DFT results

Compound	Symmetry	Method	Result
cubic GaIrFe2	#216	r2SCAN	unit cell volume (Z = 4) 207.4 Å³
monoclinic Mo3LiB8	#12	r2SCAN	conventional cell volume (Z = 2) 204.0 Å³; volume per atom 8.500 Å³
orthorhombic CuFe3K2As4	#72	r²SCAN+rVV10	unit cell volume (40 atoms) 837.2 Å³
orthorhombic HfCuCsS3	#63	PBE	conventional cell volume 581.5 Å³; number of formula units Z 4; volume per atom 24.23 Å³
Fe4Pt5Ni	P4/mmm	PET-OMat-S (machine-learned potential)	unit-cell volume (10 atoms) 130.3 Å³; volume per atom 13.03 Å³
Mg2Y2AgAu3	I4mm	r²SCAN+SOC	unit cell volume 326.9 Å³; number of formula units Z 2
triclinic CuK11Si12O12N12	#1	r²SCAN+rVV10	unit cell volume 637.9 Å³; number of formula units Z 1
tetragonal CuK4CsO2S	#123	r2SCAN	cell volume V (9 atoms) 254.3 Å³
tetragonal In4CuAg	#123	PBEsol	volume of the conventional unit cell (Z = 1) 131.7 Å³
monoclinic HfZrSe2Te2	#10	vdW-DF3-opt2	volume of the unit cell 166.6 Å³; number of formula units Z 1
Zn2NCl	Pna21	PBE	unit cell volume 285.6 Å³; number of atoms in the cell 16
monoclinic Zn8Cd2TeS5Se4	#6	LDA	cell volume V (20 atoms) 433.8 Å³
rhombohedral CdBa2TeO6	#148	r2SCAN	cell volume (hexagonal axes, Z = 3) 440.1 Å³; volume per atom 14.67 Å³
tetragonal Ni2RhNb	#123	HISS	cell volume 50.41 Å³; number of atoms in the cell 4
trigonal WTaN2	#157	r2SCAN	volume of the unit cell 133.5 Å³; number of formula units Z 3
tetragonal Al2HgO4	#82	r2SCAN	volume of the conventional unit cell 191.9 Å³; number of formula units Z 2
KLi2BN2	I4/mmm	HSE06	volume of the unit cell 139.8 Å³; number of formula units Z 2
Si5GeP8	R-3m	r²SCAN+rVV10	conventional cell volume (hexagonal axes, 42 atoms) 726.0 Å³
monoclinic Zn2CdRb2O4	#12	r2SCAN	cell volume (Z = 2) 288.9 Å³
tetragonal Al8Mn4Pr	#139	r2SCAN	unit-cell volume (Z = 2) 415.2 Å³
tetragonal PbHgSe2	#115	r2SCAN	volume of the conventional unit cell (4 atoms) 138.1 Å³
tetragonal ZnCoMn	#107	r2SCAN	unit cell volume 75.12 Å³; number of formula units Z 2; volume per atom 12.52 Å³
orthorhombic Ag2GeSSe2	#36	PET-MAD-S 1.6 (machine-learned potential)	unit cell volume (Z = 4) 583.1 Å³; volume per atom 24.30 Å³
SbBr3	C2/m	vdW-DF	cell volume V 617.9 Å³; number of formula units Z 4; volume per atom 38.62 Å³
monoclinic Ti3ZrHf8N4	#12	r2SCAN	unit cell volume 528.9 Å³; number of formula units Z 2
orthorhombic Er2BaTe4	#62	r²SCAN+rVV10	volume of the conventional unit cell 967.1 Å³; number of atoms in the cell 28
scheelite scandium vanadate	-	r²SCAN+rVV10	volume of the unit cell (24 atoms) 247.7 Å³; volume per atom 10.32 Å³
TiTaSi4	Amm2	SevenNet-0 (machine-learned potential)	cell volume V (Z = 2) 177.8 Å³; volume per atom 14.81 Å³
τ-boride Ni21Nb2B6	-	r2SCAN	unit cell volume 1134 Å³; number of formula units Z 4
orthorhombic Al2BiLaO6	#36	r2SCAN	cell volume 438.8 Å³; number of atoms in the cell 40
hexagonal SnAlTi4	#187	PBEsol	volume of the conventional unit cell (6 atoms) 101.5 Å³
cubic InLiCs2Cl6	#225	SevenNet-l3i5 (machine-learned potential)	volume of the conventional unit cell (40 atoms) 1157 Å³